DFT results

formula & symmetry & theory & result \\
\hline
Ni7Ge4 & P-6m2 & DFT (r2SCAN) & distance to the convex hull 46 meV per atom; cohesion energy 4.59 eV/atom; electronic DOS g(EF) 0.63 per eV per atom; γ_band 16.4 mJ/(mol K²); ρ 8.74 g cm⁻³ \\
CuAlSi & F4̄3m & DFT (r2SCAN) & distance to the convex hull 64 meV per atom; cohesion energy 4.15 eV/atom; electronic DOS g(EF) 0.21 per eV per atom; γ_band 1.50 mJ/(mol K²); ρ 4.44 g cm⁻³ \\
Cs₅PtAs₂ & P6₃/mmc & r2SCAN+rVV10 & distance to the convex hull 0.0 meV per atom; cohesion energy 2.52 eV/atom; electronic DOS g(EF) 0.58 per eV per atom; γ_band 10.96 mJ/(mol K²); ρ 5.18 g cm⁻³; ΔHf (incl. SOC) -0.502 eV/atom \\
ScAgAl & P63/mmc & DFT (r2SCAN) & distance to the convex hull 38 meV per atom; cohesion energy 3.87 eV/atom; electronic DOS g(EF) 0.61 per eV per atom; γ_band 4.32 mJ/(mol K²); ρ 5.32 g cm⁻³ \\
Rh₃CuGa₄ & P4/mmm & PBEsol+DMFT & electronic specific-heat coefficient γ 6.328 mJ/(mol K²) \\
Y2Mg17 & R-3m & DFT (r2SCAN) & distance to the convex hull 14 meV per atom; cohesion energy 1.99 eV/atom; electronic DOS g(EF) 0.39 per eV per atom; γ_band 17.5 mJ/(mol K²); ρ 2.16 g cm⁻³ \\
Li4Ir2ZnGe & P-4m2 & DFT (r2SCAN) & distance to the convex hull 57 meV per atom; cohesion energy 3.60 eV/atom; electronic DOS g(EF) 0.27 per eV per atom; γ_band 5.20 mJ/(mol K²); ρ 8.77 g cm⁻³; ΔHf (incl. SOC) -0.349 eV/atom \\
Rh5Co & P4/mmm & PBEsol+DMFT & electronic specific-heat coefficient γ 36.654 mJ/(mol K²) \\